r2SCAN predicts that TaNi13Pd2Al4 in C2/m has a max. atomic moment of 0.33 μ_B, a saturation magnetization of 0.12 T, an absolute spin polarisation at the Fermi level of 74 % and an E(lowest non-FM order) − E(FM) of 8 meV per magnetic atom.